Computed values

- Cl4CsCuK (#11): r2SCAN+rVV10 energy above hull 33 meV/atom, cohesive energy 3.26 eV/atom, density 3.12 g/cm³
- La2MgTe5Zn (#36): r2SCAN+rVV10 energy above hull 21 meV/atom, cohesive energy 4.09 eV/atom, density 6.21 g/cm³, formation energy with spin-orbit coupling -1.366 eV/atom
- C2H5Cl3O (#29): r2SCAN+rVV10 energy above hull 239 meV/atom, cohesive energy 3.51 eV/atom, density 1.68 g/cm³
- AgPbBiBr6 (P-31c): r2SCAN+rVV10 energy above hull 25 meV/atom, cohesive energy 2.75 eV/atom, density 5.64 g/cm³, formation energy with spin-orbit coupling -0.712 eV/atom
- BiFRb4 (#63): r2SCAN+rVV10 energy above hull 7 meV/atom, cohesive energy 2.41 eV/atom, density 4.15 g/cm³, formation energy with spin-orbit coupling -1.279 eV/atom
- BaCl5La (#15): r2SCAN+rVV10 energy above hull 10 meV/atom, cohesive energy 4.79 eV/atom, density 3.97 g/cm³
- FrRb2Au3P2 (R-3m): r2SCAN+rVV10 energy above hull 0.0 meV/atom, density 7.44 g/cm³, formation energy with spin-orbit coupling -0.562 eV/atom
- Br6GdTl3 (#5): r2SCAN+rVV10 energy above hull 73 meV/atom, cohesive energy 3.40 eV/atom, density 5.46 g/cm³, formation energy with spin-orbit coupling -1.328 eV/atom